Calculated properties

With mBEEF, we obtain for tetragonal Ta2MoWN2 (P4mm, No. 99) (1/1 SL) an electronic DOS in a window of about ±0.4 eV centered on the Fermi energy of 0.269 states/eV per atom.
With hybrid DFT (HSE06), we obtain for Pb on the Si site (site 5 of 5) in triclinic Sn3Si5C6Ge2 (P1, No. 1) (substitution level 1/10) (remark: doubtful: the cells may differ in a second way, such as a distortion that only some of them made, so their differences needn't come from the stated change) an electronic DOS in a window of about ±0.4 eV centered on the Fermi energy of 0.080 states/eV per atom.
With DFT (LDA), we obtain for tetragonal CoNi3Ga4Ge4 (I-42m, No. 121) (-3.6% axial strain along [110] at fixed cross-section) an electronic DOS in a window of about ±0.4 eV centered on the Fermi energy of 0.471 states/eV per atom.
With DFT (r2SCAN), we obtain for rhombohedral Sr4CaAl9 (R-3m, No. 166) an electronic DOS in a window of about ±0.4 eV centered on the Fermi energy of 0.412 states/eV per atom.
With DFT (LDA), we obtain for a neutral vacancy on the Ba sublattice in hexagonal BaNi3Zn2 (P6/mmm, No. 191) (36-atom supercell) an electronic DOS in a window of about ±0.4 eV centered on the Fermi energy of 0.612 states/eV per atom.
Calculations on Lu substituting for Yb in YbIr2 (Fd-3m) (1 in 8) with hybrid DFT (HSE06) yield an electronic DOS in a window of about ±0.4 eV centered on the Fermi energy of 0.490 states/eV per atom.
With DFT (r2SCAN), we obtain for monoclinic IrBi2O6 (Pc, No. 7) an electronic DOS in a window of about ±0.4 eV centered on the Fermi energy of 0.492 states/eV per atom.
With DFT (PBEsol), we obtain for neutral C at an interstitial site in orthorhombic ZrGe (Cmcm, No. 63) (24-atom supercell) an electronic DOS in a window of about ±0.4 eV centered on the Fermi energy of 0.390 states/eV per atom.